Computed values

Task: estimate the r2SCAN meta-GGA result for La₁₃Gd₃O₂₄ in C2 (T/K = 600).
Answer: phonon thermal conductivity in the a direction inside one 100 nm grain 2.3 W/m·K, grain-interior phonon thermal conductivity parallel to b at 100 nm grain size 2.4 W/m·K and lattice thermal conductivity κ_L of an individual 100 nm crystallite along the c axis 2.4 W/m·K

Task: estimate the r²SCAN+U result for Ni₅O₆ in C2/m (T/K = 300).
Answer: phonon thermal conductivity in the a direction inside one 100 nm grain 7.5 W/m·K, grain-interior phonon thermal conductivity parallel to b at 100 nm grain size 7.6 W/m·K and lattice thermal conductivity κ_L of an individual 100 nm crystallite along the c axis 6.8 W/m·K